Formula; Symmetry; Method; Remark; Net moment [μB/formula unit]
Rb2HgCd2Te4; Ima2; r²SCAN+rVV10; -; 0.00
BaMgO2; P3121; r²SCAN+rVV10; -; 0.00
K3Rh2O6; R-3; DFT-r2SCAN; -; 3.00
Ag2CuPTe4; I-42m; HSEsol; -; 0.00
V2W2O11; R-3m; r²SCAN+U; -; 0.00
A15 Nb3Ge; -; DFT-r2SCAN; the magnetic order is undecided; 0.51
YZrMn2C2; P-4m2; r²SCAN+rVV10; -; 0.00
BaYMnH6; F-43m; HSEsol; -; 0.00
Li4CaP2; R-3m; DFT-r2SCAN; -; 0.00
ZrCuGa; P6_3/mmc; DFT-r2SCAN; -; 0.00
CuSe; P4/nmm; DFT-r2SCAN; -; 0.00
RbNiO2; C2/m; DFT-r2SCAN; -; 0.00
LiGdMg2(BF4)8; C2/m; r²SCAN+rVV10; the magnetic order is undecided; 7.00
ZnSc2O4; Fd-3m; r²SCANh; -; 0.00
BaPt2Zn2; I4/mmm; DFT-r2SCAN; -; 0.00
ZnIn2SnSb4; P4/mmm; r²SCAN+rVV10; -; 0.00
rutile MnF2; P4_2/mnm; mBJ; -; 0.00
L10 MnPt; -; SCAN; in its own antiferromagnetic order; 0.00
Ga27As26N; P1; DFT-HSE06; -; 0.00
CoFe4B12N12Se3S2; C2/m; DFT-r2SCAN; -; 2.00
Tc4Al11; P-1; DFT-r2SCAN; -; 0.00
NpS2; P-3m1; r²SCAN+rVV10; -; 0.00
CuSiSO2; Pmc2_1; PBEsol+D3; doubtful: the run may have ended in a false, metastable or unconverged electronic or spin state; 0.00
La4Sn2NF; Pmn21; DFT-r2SCAN; -; 0.00